- SrNb2V2O11 (space group Cm): r²SCAN (remark: has imaginary modes; without LO-TO splitting) top zone-centre optical mode 1011 cm⁻¹
- IrIn4S (space group Imma): r²SCAN CIE 1976 lightness 73, a* -5, b* (CIELAB color) 2, colour coordinate C* (CIELAB) 6
- Nd6TmS8 (space group Fm-3m): r²SCAN mean atomic volume 25.1 A^3/atom
- Ni4Ag2Si7 (space group C2/m): r²SCAN zz component of the Ag electric-field-gradient tensor in its principal axis system 7.42 ×10²¹ V/m², Ag-site field-gradient asymmetry parameter 0.63
- rhombohedral perovskite LaCuO3, (10-17) surface plane: r2SCAN+U (remark: may be polar) γ_surf 1.38 J m-2
- Ba2CaPd3Sb4 (space group P-4m2): r2SCAN+rVV10 volume-normalized absorption cross section of a small nanosphere in water (400–700 nm) 18 μm²/μm³, volume-normalized absorption cross section of a small nanosphere in water (700–1350 nm) 12 μm²/μm³
- copper(II) hydroxyfluoride (space group P2_1/c), (11-1) surface plane, F-terminated, with Cu beneath: r2SCAN+rVV10 energy of the lowest unoccupied surface state below the CBM 0.19 eV, direction-averaged surface stress (tensile positive) -0.1 N/m
- CuVTe2 (space group P21/m): r²SCAN magnetic polarization J 0.25 T, spin polarization at E_F 81 %